DFT results

BaVF₆ [No. 166] | HSE06 | volume of the unit cell (hexagonal axes): 344.2 Å³ | number of formula units Z: 3
Pd₂P [No. 36] | PET-MAD-S 1.6 (machine-learned potential) | cell volume V (24 atoms): 350.9 Å³
Ba₂AlVSe₆ [No. 123] | PBE | volume of the conventional unit cell: 256.9 Å³ | number of atoms in the cell: 10
CuPd [No. 156] | r²SCAN+SOC | unit cell volume (Z = 2): 53.49 Å³
Tl₂BaSn₂S₄ [No. 12] | r²SCAN+rVV10 | unit cell volume (18 atoms): 526.9 Å³
NaTl2ScF6 [Fm-3m] | r2SCAN | volume of the unit cell: 630.4 Å³ | number of atoms in the cell: 40
alpha-TiPd | r²SCAN0 | unit-cell volume: 61.96 Å³ | number of formula units Z: 2
Cu₂TiSnO₆ [No. 146] | PBEsol | volume of the conventional unit cell (hexagonal axes): 319.8 Å³ | number of formula units Z: 3
CaYZn₃ [No. 63] | r2SCAN | unit cell volume (20 atoms): 445.0 Å³
Ga₃InN₃As [No. 156] | PBEsol | unit cell volume (8 atoms): 118.2 Å³
Mg₃FeO₄ [No. 12] | r²SCAN+U | cell volume: 153.0 Å³ | number of formula units Z: 2
CuAu-ordered CuAlSe₂ | rVV10 | unit-cell volume: 87.99 Å³ | number of atoms in the cell: 4
KTlAl₂Se₄ [No. 97] | r²SCAN+rVV10 | conventional cell volume (16 atoms): 409.8 Å³
SiC [No. 8] | PET-MAD-S 1.6 (machine-learned potential) | cell volume (Z = 6): 126.4 Å³
GdZrIr2H4 [Amm2] | r2SCAN | volume of the conventional unit cell (16 atoms): 187.0 Å³
Ca₂Cu₃Ga₆ [No. 189] | r2SCAN | volume of the conventional unit cell (11 atoms): 198.9 Å³
WMoS₄ [No. 187] | rev-vdW-DF2 | volume of the conventional unit cell: 108.0 Å³ | number of formula units Z: 1
WMo5C6 [P-6m2] | SevenNet-l3i5 (machine-learned potential) | volume of the unit cell (Z = 1): 126.2 Å³ | volume per atom: 10.51 Å³
HfFeCu₂ [No. 160] | r2SCAN | unit cell volume (hexagonal axes): 500.8 Å³ | number of formula units Z: 9
ScTiRh₂ [No. 123] | r2SCAN | conventional cell volume: 62.44 Å³ | number of formula units Z: 1
AlNO₄ [No. 82] | PBE | volume of the unit cell: 136.2 Å³ | number of atoms in the cell: 12
In₄Al₂NAs₅ [No. 6] | PBEsol | volume of the unit cell (Z = 1): 286.4 Å³
SnTeSe [No. 1] | rVV10 | conventional cell volume: 266.0 Å³ | number of atoms in the cell: 9
CaBiO₃ [No. 146] | SevenNet-0 (machine-learned potential) | unit cell volume (hexagonal axes, 30 atoms): 462.6 Å³
ScZr₂N₃ [No. 62] | r2SCAN | unit cell volume: 283.4 Å³ | number of atoms in the cell: 24 | volume per atom: 11.81 Å³
A-type Lu2O3 [P-3m1] | PET-OMat-S+D3(BJ) (machine-learned potential) | volume of the unit cell (5 atoms): 61.96 Å³
Sc₅PS₄ [No. 71] | MACE-MPA-0 (machine-learned potential) | unit cell volume (20 atoms): 356.7 Å³ | volume per atom: 17.84 Å³
BiSb₃Te₆ [No. 8] | PBE+D3(BJ) | conventional cell volume (20 atoms): 640.3 Å³
Ba3Mn2O3S4 [P63] | CHGNet 0.3.0 (machine-learned potential) | cell volume: 542.4 Å³ | number of atoms in the cell: 24
Sr₃In₃Si₂TaO₁₄ [No. 150] | r2SCAN | conventional cell volume: 332.3 Å³ | number of atoms in the cell: 23 | volume per atom: 14.45 Å³
AgFe2SbTe4 [I-42m] | HSE06 (remark: not the ground state) | unit-cell volume (16 atoms): 535.7 Å³
Al₂In₂AsBi₃ [No. 25] | SevenNet-l3i5 (machine-learned potential) | cell volume (Z = 1): 275.4 Å³